We ran r2SCAN meta-GGA on MnCu8Ga2 in C2/m and found that its resistivity times mean free path along worst axis is 17.9 ×10⁻¹⁶ Ω m². When PbNi(SeO4)2 in R-3 is calculated with HSE06 hybrid DFT, the computed band gap is 4.94 eV. We ran r2SCAN+U on YMnGeO5 in P-1 and found that its electron density of states mass is 5.2 m_e, its effective density of conduction states at 300 K is 3e+20 per cm³, its distance to the next conduction band of its spin is 0.99 eV, its hole mass is 3.8 m_e, its hole density of states mass is 5.0 m_e and its effective density of valence states at 300 K is 2.8e+20 per cm³. We ran r2SCAN+rVV10 with HSE06 band edges on F on Te's site in CdZnTe2 in Cm (site 2a at 0.68 0 0.53) and found that its transition level above valence band (+1/-1) is 0.94 eV and its transition level below conduction band (+1/-1) is 0.90 eV. We ran r2SCAN meta-GGA on Sr2Pd12Si7 in P-6 and found that its reflectance (450 nm) is 48 %, its reflectance (550 nm) is 53 %, its reflectance (633 nm) is 60 % and its reflectance (650 nm) is 61 %. We ran r2SCAN meta-GGA on ZrNiRhIr in Pmmm and found that its interband ε2 (3 eV) is 25 and its interband ε2 (5 eV) is 10. We ran r2SCAN+rVV10 on Rb2Ge3P3 in C2/m and found that its volume is 26.9 Å³ per atom. We ran r2SCAN meta-GGA on La2Mg4RhAu in Amm2 and found that its electrons per atom (filled shells, La 5d) is 2.7, its band centre from the Fermi level (filled shells, La 5d) is -1.77 eV, its electrons per atom (filled shells, La 4f) is 0.2, its band centre from the Fermi level (filled shells, La 4f) is -1.46 eV, its electrons per atom (filled shells, Rh 4d) is 8.7 and its band centre from the Fermi level (filled shells, Rh 4d) is -2.28 eV. We ran r2SCAN meta-GGA on the (001) surface of NaLiCO3 in P1 (ending in Na over O and, on the other side, ending in Li over 2 Li) and found that its mean surface energy is 0.64 J/m², its filled surface states above valence top is 0.60 eV and its mean tensile surface stress averaged over directions is 0.7 N/m. We ran MS2 on L12 ErPt3 and found that its lattice constant a is 4.028 Å. As measured, it has a = 4.05 Å (ordered Cu3Au type). We ran r2SCAN meta-GGA on GaAl4N5 in Immm (+3% uniaxial strain along [010]) and found that its longest distance from Ga to its first shell of neighbours is 2.098 Å and its mean transverse strain is -0.813 %. We ran r2SCAN meta-GGA on Tb3Zn11 in Immm (remark: metallic, and in good metals electrons carry most of the heat) and found that its bulk over shear modulus is 1.93, its longitudinal sound speed is 4.21 km/s, its transverse sound speed is 2.33 km/s, its mean sound speed is 2.60 km/s, its Debye temperature is 298 K and its minimum lattice thermal conductivity is 0.73 W/(m K). When Rb2B2S5 in Pnma is calculated with r2SCAN+rVV10, the electron density of states mass is 4.3 m_e, the effective density of conduction states at 300 K is 2.2e+20 per cm³, the distance to the next conduction band is 0.00 eV, the hole mass is 3.7 m_e, the hole density of states mass is 7.3 m_e and the effective density of valence states at 300 K is 4.9e+20 per cm³. We ran r2SCAN+rVV10 on Cs2SiS3(11-1) surface in C2/m and found that its surface ionization energy is 4.28 eV. When Mg6Ge2Si in Immm is calculated with r2SCAN meta-GGA, the hole Frohlich coupling is 0.354, the hole polaron binding is 13 meV, the hole polaron mass is 0.41 m_e and the mean longitudinal polar phonon is 37 meV. When Bi14O16(SeO4)5 in C2 is calculated with r2SCAN shifted to the HSE06 gap, the onset of direct absorption at 1 per μm is 4.14 eV, the computed onset above band gap is 0.28 eV, the onset of direct absorption at 10 per μm is 4.77 eV, the direct absorption at 589 nm is 0.00 per μm and the efficiency of an ideal solar cell 0.5 μm thick by direct absorption is 0.0 %. When SrTiO3 in R-3c is calculated with r2SCAN meta-GGA, the nearest neighbours (Ti–O) is 1.96 Å and the nearest neighbours (Sr–O) is 2.66 Å. We ran r2SCAN+rVV10 on C12H36Br2P4Tc in I-42m (remark: has imaginary modes) and found that its highest phonon frequency is 3163 cm-1. When AgNiF6 in P2_1/c is calculated with r2SCAN+U, the mean on site force constant (Ag) is 344 N/m, the mean on site force constant (Ni) is 428 N/m and the mean on site force constant (F) is 116 N/m. We ran r2SCAN+U on Cu2MgV2O8 in P21/c and found that its mean field temperature is 15 K, its Curie Weiss temperature is -8.8 K, its magnon bandwidth is 9.0 meV and its fastest magnon speed is 3.7 km/s. When Sr2OBr2 in Ibam is calculated with r2SCAN+rVV10, the nearest neighbours (Sr–O) is 2.35 Å and the nearest neighbours (Sr–Br) is 3.12 Å. We ran r2SCAN+SOC on Y2MgCo in P4/mmm and found that its spin magnetisation is 0.13 T. When CsInBr4 in Pnma is calculated with r2SCAN+rVV10, the mean Bader charge (Cs) is 0.88 e, the mean Bader charge (In) is 1.46 e and the mean Bader charge (Br) is -0.58 e. When neutral Vac_Pt in CaPtSi in P2_1/c (Pt-rich) is calculated with r2SCAN meta-GGA, the unrelaxed formation energy is 3.09 eV and the change of net moment is 0.0 μB.